[DFT (r2SCAN)] SrNi₂Si (space group Pmmn): density = 5.28 g/cm³, energy above competing phases = -51 meV/atom, cohesive energy = 4.45 eV/atom, states at Fermi level = 0.33 per eV per atom
[hybrid DFT (HSE06)] RbSbBrF₃ (space group P1̄): calculated least direct gap = 4.94 eV
[DFT (r2SCAN)] LaB₂C₄ (space group Cmcm): density = 4.07 g/cm³, energy above competing phases = 53 meV/atom, cohesive energy = 6.99 eV/atom, states at Fermi level = 0.24 per eV per atom
[PBE+D3(BJ)] MgO (space group Fm-3m), +3% shear strain between [001] and [110]: hole mass (harmonic mean over directions) = 0.884 m_e, energy relative to the unstrained cell = 3.810 meV/atom, shear stress = 4.352 GPa
[r2SCAN+rVV10] Ni(NH₃)₂I₂ (space group C2): formation energy = -0.41 eV per atom [measured: Ni(NH3)2I2 (phase not stated): formation enthalpy = -350 kJ/mol (single crystal)]
[DFT (r2SCAN)] Ba₂AcN₂Cl (space group P3̄m1): electronic permittivity = 5.76
[PET-OMAD-S (machine-learned potential)] cubic SrF2 (space group Fm-3m), at 3 GPa: longitudinal speed of sound in a polycrystal = 5.387 km/s, transverse speed of sound in a polycrystal = 2.850 km/s, elastic Debye temperature = 381.9 K [measured: SrF2 (Fm-3m) at ambient pressure: transverse speed of sound = 2.845 km/s (300 K, Hill average of single-crystal elastic constants); SrF2 (cubic, Fm-3m) at ambient pressure: Debye temperature = 378 K (single crystal); SrF2 (fluorite, Fm-3m) at ambient pressure: longitudinal speed of sound = 5.21 km/s (polycrystal)]
[hybrid DFT (HSE06)] NaSnCl₃ (space group R3c): calculated band gap = 4.23 eV
[r2SCAN+D4] BSe (space group R3m): net magnetic moment = 0.00 μB per atom
[r2SCAN+U] NbMoF6 (space group P4/mmm): net magnetic moment = 0.12 μB per atom
[DFT (r2SCAN)] LiCoCrF₆ (space group P4₂nm): volume = 10.8 Å³ per atom
[DFT (r2SCAN)] Li6SiCl2 (space group Immm): calculated least direct gap = 0.27 eV